Calculated properties

Task: estimate the rev-vdW-DF2 result for CdHg2S2Se (C2).
Answer: formation energy -0.32 eV per atom

Task: estimate the rMS-RPBEl result for Y2VAu3 (R-3m, no. 166) (remark: doubtful: it includes the strain energy of another functional's geometry).
Answer: formation energy -0.55 eV per atom

Task: estimate the PBE0 result for Be2GeO4 (I-42d, no. 122).
Answer: formation energy -2.32 eV per atom

Q: What does BEEF-vdW give for hexagonal P4O10 (R3c)?
A: The formation energy is -1.90 eV per atom.
When it is measured, the formation enthalpy is -2984 kJ/mol, or -2.2091 eV/atom (hexagonal, 298.15 K, relative to white P).

Q: What does r2SCAN meta-GGA give for ScHf2Zr4 (R-3m, no. 166)?
A: The formation energy is 0.02 eV per atom.

Task: estimate the r²SCAN+U result for Ni2PtO4 (Cmmm, no. 65).
Answer: formation energy -0.99 eV per atom

Task: estimate the r2SCAN meta-GGA result for Nb3WMo2 (Imma, no. 74).
Answer: formation energy -0.10 eV per atom

Task: estimate the GGA-PBEsol result for Ti4GaPb (P-6m2, no. 187).
Answer: formation energy -0.24 eV per atom

Q: What does GGA-PBEsol give for Cu2GaAlS2Se2 (C2)?
A: The formation energy is -0.62 eV per atom.

Q: What does r2SCAN meta-GGA give for ScMgHf2 (P4mm)?
A: The formation energy is 0.03 eV per atom.

Q: What does r²SCAN+rVV10 give for Ta3SiBi2 (Cm, no. 8)?
A: The formation energy is -0.23 eV per atom.

Task: estimate the r2SCAN meta-GGA result for Sn2Se3S (Fmm2, no. 42).
Answer: formation energy -0.19 eV per atom

Task: estimate the BEEF-vdW result for FeIr3Ga4 (Im-3m, no. 229).
Answer: formation energy -0.30 eV per atom

Task: estimate the r2SCAN meta-GGA result for YFeSi (P-62m, no. 189).
Answer: formation energy -0.51 eV per atom

Task: estimate the r²SCAN+rVV10 result for MgAsS2Br (C2/m, no. 12).
Answer: formation energy -0.92 eV per atom

Q: What does DFT-LDA give for Rb3KH4 (Cmmm)?
A: The formation energy is -0.18 eV per atom.

Task: estimate the WC result for Sr4Al2Ge2BiAs (Pm, no. 6) (remark: doubtful: it includes the strain energy of another functional's geometry).
Answer: formation energy -0.64 eV per atom

Task: estimate the r2SCAN meta-GGA result for hexagonal Mn3Ge (P6_3/mmc, no. 194).
Answer: formation energy -0.12 eV per atom

Task: estimate the r²SCAN+rVV10 result for W3Ru (Immm) (remark: doubtful: it includes the strain energy of another functional's geometry).
Answer: formation energy 0.16 eV per atom

Q: What does r2SCAN meta-GGA give for Pt3PbSn5 (Imm2, no. 44)?
A: The formation energy is -0.40 eV per atom.

Task: estimate the r2SCAN meta-GGA result for SbCu (P6_3/mmc, no. 194).
Answer: formation energy 0.04 eV per atom

Task: estimate the GGA-PBEsol result for Hf3TaC2N2 (R-3m, no. 166).
Answer: formation energy -1.46 eV per atom

Task: estimate the r²SCAN+rVV10 result for Na3I2Cl (Immm, no. 71).
Answer: formation energy -1.66 eV per atom

Q: What does vdW-DF-cx give for InMoN2 (R-3m) (remark: doubtful: it includes the strain energy of another functional's geometry)?
A: The formation energy is -0.25 eV per atom.

Task: estimate the r2SCAN meta-GGA result for TiFeSb (F-43m, no. 216) (spin-unpolarized).
Answer: formation energy -0.21 eV per atom

Task: estimate the r²SCAN+rVV10 result for IrN2O7 (P1).
Answer: formation energy -0.41 eV per atom

Q: What does PET-OMAD-S (machine-learned potential) give for CuHSe (Ama2)?
A: The formation energy is -0.03 eV per atom.

Task: estimate the r²SCAN+U result for Gd2Ni2O5 (Cc, no. 9).
Answer: formation energy -2.54 eV per atom

Q: What does GGA-PBE give for HfAu2 (I4/mmm, no. 139)?
A: The formation energy is -0.57 eV per atom.

Q: What does SevenNet-l3i5 (machine-learned potential) give for RuPS (P21/c)?
A: The formation energy is -0.59 eV per atom.

Q: What does r²SCAN+rVV10 give for AuInZrTe3 (Cmcm, no. 63)?
A: The formation energy is -0.57 eV per atom.

Task: estimate the PET-OMat-S (machine-learned potential) result for LaTi2Ga2 (I4/mmm, no. 139).
Answer: formation energy -0.38 eV per atom